Simulation summary

At the r²SCAN level, La₂Y₃Au₄ (P2₁/c, monoclinic) shows a product of resistivity and electron mean free path along the least favourable axis of 35.5 ×10⁻¹⁶ Ω m². At the r²SCAN level, U₂IrC₂ (I4/mmm, tetragonal) shows a quadrupole asymmetry parameter for carbon of 0.00. According to r²SCAN, Na₄Pu₃AsS₈ (R3̄m, rhombohedral) has a heat of formation of -1.59 eV/atom. At the HSE06 level, Pd on the Zr site in O₆₆.₆₇Zr₃₃.₃₃ glass (mean over sites) (remark: this method missed its lab check; a learned potential made the glass; only 3 of 6 sites gave a value; often inside a band) shows a vertical charge transition level above the VBM, charge -3 to -4 of 5.40 eV and a -3 → -4 charge transition level below the conduction band bottom, atoms fixed in the relaxed structure of charge state -3 of -0.15 eV. According to r²SCAN, La₃Pt₂Zn₄ (C2/m, monoclinic) has an imaginary part of the interband dielectric function at 0.5 eV of 95, an imaginary part of the interband dielectric function at 0.75 eV of 65, an imaginary part of the interband dielectric function at 1 eV of 45, an imaginary part of the interband dielectric function at 1.25 eV of 31, an imaginary part of the interband dielectric function at 1.5 eV of 22 and an imaginary part of the interband dielectric function at 2 eV of 9.3. According to r2SCAN with the coupling to phonons, Ca₂Zn₃Al₆ (P6̄2m, hexagonal) has a Sommerfeld coefficient γ (r2SCAN, SOC-corrected where applicable) of 10.75 mJ/(mol K²). At the r2SCAN+rVV10 with HSE06 band edges level, In on the Cd site in spinel CdSc₂Se₄ (in the growth that favours it most) shows a formation energy with the Fermi level at midgap of -0.31 eV. At the r²SCAN level, Zn on Ga's site next to Zn on Ga's site in zinc-blende GaAs (F-43m) shows a relative energy of the most stable configuration found at 5.67 Å separation (q = -2, closest pair set to zero) of -0.10 eV. At the r²SCAN level, Li₃GaAl₂O₆ (C2/m, monoclinic) shows an average Bader charge of Li of 0.90 e, an average Bader charge of Ga of 1.96 e, an average Bader charge of Al of 2.58 e and an average Bader charge of O of -1.64 e. At the PBEsol+DMFT level, HfWMn₄ (F4̄3m, cubic) (+4.5% uniaxial strain along [111], other dimensions held) shows a largest long-lived d-shell local moment in the paramagnetic state of 0.942 μB, a largest equal-time local magnetic moment of any d shell of 2.245 μB and a quasiparticle mass enhancement of 1.797. According to r²SCAN, Mg₅HgO₆ (P4/mmm, tetragonal) has a density of states N(E) averaged over approximately E_F ± 0.4 eV of 0.029 states/eV per atom. According to HSE06, IrAsP (P2₁/c, monoclinic) has an optical dielectric constant of 15.1, a refr. index of 3.89, a birefringence magnitude of 0.159, a reflectance R (hν < E_g) of 0.349 and an electronic polarisability of 9.72 Å³ per formula unit. At the r2SCAN+rVV10 level, PdO2 (P-3m1) shows a mass density of 6.89 g/cm³, a signed distance to the hull of all other phases (positive above) of 32 meV atom⁻¹ and a cohesive energy (E_coh) of 3.85 eV/atom. In experiments on PdO2 (rutile, P42/mnm), the density is 7.44 g/cm³ (powder, pycnometric). At the RPA@r2SCAN level, RuIr₃ (I4/mmm, tetragonal) shows a heat of formation of -0.03 eV/atom. At the r2SCAN+rVV10 level, cubic InAs(110) deposited on α-BaCu₂Se₂(001) shows a work of separation (WoS) of 0.942 J/m2, a closest atomic contact across the interface of 2.28 Å and a dipole potential step across the interface of -0.251 eV. According to r2SCAN+rVV10, YMnInS₃ (Pnma, orthorhombic) has an E_hull of 96 meV atom⁻¹, a cohesive energy (E_coh) of 4.68 eV/atom and a mass density of 3.99 g/cm³. At the r2SCAN + spin-orbit coupling level, electron carriers in chromyl fluoride (CrO₂F₂) (P2₁/c, monoclinic) (remark: The electrons are so heavy that they may hop rather than move in bands, which the calculation assumes) shows a S (300 K, doping 1e+18 cm⁻³) of -786 μV/K, a S (300 K, doping 1e+19 cm⁻³) of -588 μV/K, a S (300 K, doping 1e+20 cm⁻³) of -389 μV/K and a S (300 K, doping 1e+21 cm⁻³) of -191 μV/K. At the r²SCAN level, a two-dimensional (2D) nanosheet of Pd₅SnSe₂ shows an electron work function of 5.01 eV. At the r²SCAN level, SrMg₄Au₂ (P4₂/mnm, tetragonal) shows a product of resistivity and electron mean free path along the least favourable axis of 19.5 ×10⁻¹⁶ Ω m². According to r²SCAN, yttrium hexaboride (YB₆) (Pm3̄m, cubic) has a power reflection coefficient at 800 nm of 86 % and a reflectance difference between polarizations at 800 nm of 0 points. According to r²SCAN, Sc₃SbSe₂ (C2/c, monoclinic) has a density of states at the Fermi level with spin-orbit coupling of 0.52 per eV per atom. At the r²SCAN level, La8CuSn2 (C2/m) shows a Sn 5s orbital occupancy per atom of 1.3, an occupied Sn 5s band centre relative to E_F of -7.21 eV, a Sn 5p orbital occupancy per atom of 2.8 and an occupied Sn 5p band centre relative to E_F of -1.99 eV. At the r2SCAN + spin-orbit coupling level, electron carriers in NASICON-type silver titanium phosphate (remark: The electrons are so heavy that they may hop rather than move in bands, which the calculation assumes) shows a S (600 K, doping 1e+18 cm⁻³) of -857 μV/K, a S (600 K, doping 1e+19 cm⁻³) of -658 μV/K, a S (600 K, doping 1e+20 cm⁻³) of -460 μV/K and a S (600 K, doping 1e+21 cm⁻³) of -267 μV/K. According to r2SCAN+rVV10, CsTlHgCl₆ (P312, trigonal) has a heat of formation of -1.23 eV/atom. According to HSE06, KNaWF6 (P-31c) has a calculated energy band gap of 2.08 eV. At the r²SCAN level, Cs₂NaLi₂Br₅ (P1, triclinic) (+1.5% uniaxial strain along [100]) (remark: doubtful: the cell's symmetry or starting geometry may have kept it from a lower structure) shows a direction-averaged hole mass m_h (harmonic mean) of 1.968 mₑ. At the r2SCAN shifted to the HSE06 gap level, nickel gallium sulfide (NiGa₂S₄) (C2, monoclinic) shows a calculated energy difference ΔE (absorption onset minus band gap) of 0.24 eV, a direct absorption onset at α = 10 μm⁻¹ of 2.91 eV, a direct contribution to the absorption coefficient at 589 nm of 0.00 per μm and a theoretical maximum power conversion efficiency of a 0.5 μm thick solar cell from direct absorption of 12.1 %. According to r2SCAN+rVV10, zinc monoantimonide (ZnSb) (Imm2, orthorhombic) has a λ_dip (reflectance) of 440 nm and a reflectance R(λ_dip) of 38 %. At the DD-r2SCANH level, eta-aluminum fluoride shows a calculated energy band gap of 15.55 eV. Experimentally, AlF3 (R-3c) has a band gap of 11.0 eV (approximate value). According to SevenNet-l3i5 (machine-learned potential), LuFe₂CoC (P4/mmm, tetragonal) has a lowest q = 0 optical phonon frequency ν_opt (minus sign if imaginary) of -143.1 1/cm. At the HSE06 level, K on the Ga site in gallium nitride (GaN) shows a ZPL (e⁻ capture at q = -1) of 1.62 eV, a relaxation energy for electron capture in charge state -1 of 0.74 eV, a mean phonon energy of the q → q − 1 electron-capture transition with q = -1 of 56 meV, a lower bound on the HR factor for electron capture at charge -1 of 13.1, a classical NMP barrier (e⁻ capture, initial charge state -1) of 0.27 eV and a PL peak position for radiative electron capture by the -1 charge state of 0.89 eV. According to r2SCAN, against HSE06's band edges, Ru on the Ge site in alpha-Ga₄GeO₈ has a donor depth below E_c of 2.48 eV, an acceptor transition level relative to the valence band maximum of 3.67 eV and a distance of the deepest charge transition level from the closer band edge of 1.77 eV.